DFT results

Within PBEsol, MnTeS2 (R-3m) ((0001)-plane biaxial strain: +1%) (remark: doubtful) is found to have an E_MCA (positive: easy axis, negative: easy plane) of -0.137 meV atom⁻¹. MnAlPb (P4/nmm) was studied in LDA (remark: doubtful), where its E_MCA (positive: easy axis, negative: easy plane) equals 0.271 meV atom⁻¹, its magnetocrystalline anisotropy constant K (K > 0 for an easy axis) equals 2.513 MJ/m³ and its orbital contribution to the magnetic moment of the most magnetic element equals 0.048 Bohr magnetons.